First-principles data

Q: What does r2SCAN give for HfMn₁₁B [P1]?
A: The magnetic moment is 0.3 μB per atom.

Q: What does HSE06 give for SiSe [P6₃mc]?
A: The magnetic moment is 0.0 μB per atom.

Q: What does r2SCAN give for Ca₃Y₂Sb₄ [P4₁]?
A: The magnetic moment is 0.0 μB per atom.

Q: What does r2SCAN give for Fe₇Co₃Al₁₀ [P4/mmm]?
A: The magnetic moment is 0.0 μB per atom.

Q: What does r2SCAN give for TiNbNi2Si4 [P4mm]?
A: The magnetic moment is 0.2 μB per atom.

Q: What does PBEsol give for CoZn [Pmmn]?
A: The magnetic moment is 0.6 μB per atom.

Q: What does PBEsol give for Ba₉Ca₁₇PdO₂₇ [P3m1] (remark: the magnetic order is undecided)?
A: The magnetic moment is 0.0 μB per atom.

Q: What does r2SCAN give for UFeAl₂ [Cmcm]?
A: The magnetic moment is 0.5 μB per atom.

Q: What does r2SCAN+U give for CuV5O12 [C2]?
A: The magnetic moment is 0.1 μB per atom.

Q: What does HSE06 give for NaBi₅O₈ [P1̄]?
A: The magnetic moment is 0.0 μB per atom.

Q: What does r2SCAN+U+rVV10 give for Cs2MnCl5 [I4mm]?
A: The magnetic moment is 0.5 μB per atom.

Task: estimate the r2SCAN+rVV10 result for Ba₃CdU₂S₉ [P3̄m1].
Answer: magnetic moment 0.0 μB per atom